Simulation summary

Within r2SCAN, LaY7Sc2 (Immm) is found to have a formation energy per atom of 0.1 eV per atom.
LaAcSb2 (R-3m) was studied in r2SCAN, where its formation energy per atom equals -1.5 eV per atom.
Pb3Zn3S2Se4 (Cm) was studied in PBEsol, where its formation energy per atom equals -0.5 eV per atom.
Pu3PtIn3Ge2 (P-62m) was studied in r2SCAN, where its formation energy per atom equals -0.7 eV per atom.
Tl2RhBr6 (Fm-3m) was studied in r2SCAN+rVV10, where its formation energy per atom equals -0.7 eV per atom.
Within r2SCAN, LaIrPd (Imma) is found to have a formation energy per atom of -0.8 eV per atom.
Within r2SCAN+rVV10, C14H8Mn2N2O10 (P2_1/c) is found to have a formation energy per atom of -0.7 eV per atom.
Within r2SCAN, BaBe2(BO3)2 (Fddd) is found to have a formation energy per atom of -3.0 eV per atom.
Within MS1, Ba2SrIn3Sn3H3 (R3) is found to have a formation energy per atom of -0.5 eV per atom.
Sr2AuAl (Amm2) was studied in r2SCAN+SOC, where its formation energy per atom equals -0.5 eV per atom.
RbHgFe2I8 (P1) was studied in r2SCAN+U+rVV10, where its formation energy per atom equals -0.5 eV per atom.
Within r2SCAN, ZnVTeO6 (C2/c) is found to have a formation energy per atom of -1.7 eV per atom.
CaCuCrTe3 (P2_1/m) was studied in r2SCAN+rVV10, where its formation energy per atom equals -0.8 eV per atom.
MoCr5Al2 (P-4m2) was studied in TM, where its formation energy per atom equals 0.0 eV per atom.
Within r2SCAN, ScRu3Ge (P-6) is found to have a formation energy per atom of -0.4 eV per atom.
DyCr4Al8 (I4/mmm) was studied in r2SCAN, where its formation energy per atom equals -0.3 eV per atom.